Simulation summary

MgSc2Se3 [Immm] by DFT-r2SCAN => magnitude of the Sc quadrupole coupling constant 1.69 MHz, highest zero-field quadrupole resonance frequency of the Sc nuclei 0.328 MHz
NbNi4In [Cmcm] by DFT-r2SCAN => magnitude of the In quadrupole coupling constant 289 MHz, highest zero-field quadrupole resonance frequency of the In nuclei 48.0 MHz
Y6NiGa2 [P-62m] by DFT-r2SCAN => magnitude of the Ga quadrupole coupling constant 41.7 MHz, highest zero-field quadrupole resonance frequency of the Ga nuclei 20.9 MHz
Cs2Mg2BiSb [P4mm] by r2SCAN+rVV10 => magnitude of the Bi quadrupole coupling constant 47.2 MHz, highest zero-field quadrupole resonance frequency of the Bi nuclei 7.86 MHz, principal EFG component Vzz at the Sb site -0.91 ×10²¹ V/m², antimony electric field gradient (EFG) asymmetry parameter 0.00, magnitude of the Sb quadrupole coupling constant 12.0 MHz, highest zero-field quadrupole resonance frequency of the Sb nuclei 3.60 MHz
BaMo(PO4)2 [P-3] by r2SCAN+U => magnitude of the Mo quadrupole coupling constant 7.49 MHz, highest zero-field quadrupole resonance frequency of the Mo nuclei 2.25 MHz, principal EFG component Vzz at the P site -2.55 ×10²¹ V/m², phosphorus electric field gradient (EFG) asymmetry parameter 0.00
SrCa2BiN [P4/mmm] by r2SCAN+rVV10 => magnitude of the Ca quadrupole coupling constant 9.43 MHz, highest zero-field quadrupole resonance frequency of the Ca nuclei 2.02 MHz, principal EFG component Vzz at the Bi site 21.0 ×10²¹ V/m², bismuth electric field gradient (EFG) asymmetry parameter 0.00, magnitude of the Bi quadrupole coupling constant 214 MHz, highest zero-field quadrupole resonance frequency of the Bi nuclei 35.7 MHz
Sc4NiPd2Ag [R-3m] by DFT-r2SCAN => magnitude of the Pd quadrupole coupling constant 3.86 MHz, highest zero-field quadrupole resonance frequency of the Pd nuclei 1.16 MHz, principal EFG component Vzz at the Ag site -1.56 ×10²¹ V/m², silver electric field gradient (EFG) asymmetry parameter 0.00
C6H6LiNO4 [P2_1/c] by r2SCAN+rVV10 => magnitude of the N quadrupole coupling constant 1.99 MHz, highest zero-field quadrupole resonance frequency of the N nuclei 1.52 MHz
SrCaBiCmO6 [P-1] by DFT-r2SCAN => magnitude of the Ca quadrupole coupling constant 3.58 MHz, highest zero-field quadrupole resonance frequency of the Ca nuclei 0.757 MHz
ScTiCo2Sb2 [Pmn21] by DFT-r2SCAN => magnitude of the Ti quadrupole coupling constant 1.92 MHz, highest zero-field quadrupole resonance frequency of the Ti nuclei 0.398 MHz
BaPd2Al [R-3m] by DFT-r2SCAN => magnitude of the Pd quadrupole coupling constant 114 MHz, highest zero-field quadrupole resonance frequency of the Pd nuclei 34.2 MHz, principal EFG component Vzz at the Al site 3.30 ×10²¹ V/m², aluminum electric field gradient (EFG) asymmetry parameter 0.00, magnitude of the Al quadrupole coupling constant 11.7 MHz, highest zero-field quadrupole resonance frequency of the Al nuclei 3.51 MHz
Sr2BeGe2O7 [P-421m] by DFT-r2SCAN => magnitude of the Be quadrupole coupling constant 0.196 MHz, highest zero-field quadrupole resonance frequency of the Be nuclei 0.098 MHz, principal EFG component Vzz at the Ge site 9.16 ×10²¹ V/m², germanium electric field gradient (EFG) asymmetry parameter 0.49, magnitude of the Ge quadrupole coupling constant 43.4 MHz, highest zero-field quadrupole resonance frequency of the Ge nuclei 7.09 MHz
LaIn2 [Imma] by DFT-r2SCAN => magnitude of the In quadrupole coupling constant 139 MHz, highest zero-field quadrupole resonance frequency of the In nuclei 23.1 MHz
CaRu2GeP [I4mm] by DFT-r2SCAN => magnitude of the Ru quadrupole coupling constant 54.1 MHz, highest zero-field quadrupole resonance frequency of the Ru nuclei 16.1 MHz, principal EFG component Vzz at the Ge site 7.93 ×10²¹ V/m², germanium electric field gradient (EFG) asymmetry parameter 0.00, magnitude of the Ge quadrupole coupling constant 37.6 MHz, highest zero-field quadrupole resonance frequency of the Ge nuclei 6.27 MHz
CaBi [P4/mmm] by r2SCAN+rVV10 => magnitude of the Bi quadrupole coupling constant 554 MHz, highest zero-field quadrupole resonance frequency of the Bi nuclei 92.3 MHz
Sc4RuBi [C2/c] by DFT-r2SCAN => magnitude of the Bi quadrupole coupling constant 299 MHz, highest zero-field quadrupole resonance frequency of the Bi nuclei 49.6 MHz
NaBe2GaF8 [C2/m] by DFT-r2SCAN => magnitude of the Be quadrupole coupling constant 0.617 MHz, highest zero-field quadrupole resonance frequency of the Be nuclei 0.309 MHz, principal EFG component Vzz at the Ga site -2.28 ×10²¹ V/m², gallium electric field gradient (EFG) asymmetry parameter 0.00, magnitude of the Ga quadrupole coupling constant 9.42 MHz, highest zero-field quadrupole resonance frequency of the Ga nuclei 4.71 MHz
Sr2GaRuO6 [C2/m] by DFT-r2SCAN => magnitude of the Ga quadrupole coupling constant 2.47 MHz, highest zero-field quadrupole resonance frequency of the Ga nuclei 1.29 MHz, principal EFG component Vzz at the Ru site 0.27 ×10²¹ V/m², ruthenium electric field gradient (EFG) asymmetry parameter 0.56, magnitude of the Ru quadrupole coupling constant 3.06 MHz, highest zero-field quadrupole resonance frequency of the Ru nuclei 0.869 MHz
RbBr·H2O [Pmma] by r2SCAN+rVV10 => magnitude of the O quadrupole coupling constant 8.75 MHz, highest zero-field quadrupole resonance frequency of the O nuclei 2.38 MHz, principal EFG component Vzz at the H site 3.79 ×10²¹ V/m², hydrogen electric field gradient (EFG) asymmetry parameter 0.12, magnitude of the H quadrupole coupling constant 0.262 MHz, highest zero-field quadrupole resonance frequency of the H nuclei 0.204 MHz
CaBiO2At [I4mm] by DFT-r2SCAN => magnitude of the Bi quadrupole coupling constant 166 MHz, highest zero-field quadrupole resonance frequency of the Bi nuclei 27.7 MHz, principal EFG component Vzz at the O site 7.89 ×10²¹ V/m², oxygen electric field gradient (EFG) asymmetry parameter 0.71, magnitude of the O quadrupole coupling constant 4.88 MHz, highest zero-field quadrupole resonance frequency of the O nuclei 1.36 MHz
CaMgInSn [Pmmm] by DFT-r2SCAN => magnitude of the Mg quadrupole coupling constant 0.998 MHz, highest zero-field quadrupole resonance frequency of the Mg nuclei 0.294 MHz, principal EFG component Vzz at the In site -9.44 ×10²¹ V/m², indium electric field gradient (EFG) asymmetry parameter 0.40, magnitude of the In quadrupole coupling constant 176 MHz, highest zero-field quadrupole resonance frequency of the In nuclei 29.0 MHz
Sr2Ag4InBi3 [P-4m2] by r2SCAN+rVV10 => magnitude of the In quadrupole coupling constant 224 MHz, highest zero-field quadrupole resonance frequency of the In nuclei 37.3 MHz
Hf6ZrIn [Amm2] by DFT-r2SCAN => magnitude of the In quadrupole coupling constant 42.0 MHz, highest zero-field quadrupole resonance frequency of the In nuclei 6.88 MHz
LaNiPd2Ga4 [R-3m] by DFT-r2SCAN => magnitude of the Pd quadrupole coupling constant 16.9 MHz, highest zero-field quadrupole resonance frequency of the Pd nuclei 5.06 MHz
CaVSiO5 [C2/c] by r2SCAN+U => magnitude of the V quadrupole coupling constant 3.62 MHz, highest zero-field quadrupole resonance frequency of the V nuclei 0.698 MHz, principal EFG component Vzz at the Si site -0.65 ×10²¹ V/m², silicon electric field gradient (EFG) asymmetry parameter 0.79
La2CoCuZn [P2_1/m] by DFT-r2SCAN => magnitude of the Cu quadrupole coupling constant 19.1 MHz, highest zero-field quadrupole resonance frequency of the Cu nuclei 10.1 MHz, principal EFG component Vzz at the Zn site -4.75 ×10²¹ V/m², zinc electric field gradient (EFG) asymmetry parameter 0.04, magnitude of the Zn quadrupole coupling constant 14.0 MHz, highest zero-field quadrupole resonance frequency of the Zn nuclei 4.20 MHz
TaMn4Ir [F-43m] by DFT-r2SCAN => magnitude of the Mn quadrupole coupling constant 10.1 MHz, highest zero-field quadrupole resonance frequency of the Mn nuclei 2.86 MHz
ScMg2Rh [Cmcm] by DFT-r2SCAN => magnitude of the Mg quadrupole coupling constant 6.49 MHz, highest zero-field quadrupole resonance frequency of the Mg nuclei 1.75 MHz, principal EFG component Vzz at the Rh site -6.17 ×10²¹ V/m², rhodium electric field gradient (EFG) asymmetry parameter 0.59
Ba2CrO5 [I4mm] by DFT-r2SCAN => magnitude of the Cr quadrupole coupling constant 21.8 MHz, highest zero-field quadrupole resonance frequency of the Cr nuclei 10.9 MHz
Cs2Sc2UTe6 [C2/m] by r2SCAN+rVV10 => magnitude of the Sc quadrupole coupling constant 1.79 MHz, highest zero-field quadrupole resonance frequency of the Sc nuclei 0.381 MHz
bismuth(III) chloride [P-31m] by r2SCAN+rVV10 => magnitude of the Cl quadrupole coupling constant 20.6 MHz, highest zero-field quadrupole resonance frequency of the Cl nuclei 10.3 MHz
NaGeWO5 [C2/c] by r2SCAN+U => magnitude of the Ge quadrupole coupling constant 10.2 MHz, highest zero-field quadrupole resonance frequency of the Ge nuclei 1.69 MHz, principal EFG component Vzz at the W site -27.3 ×10²¹ V/m², tungsten electric field gradient (EFG) asymmetry parameter 0.63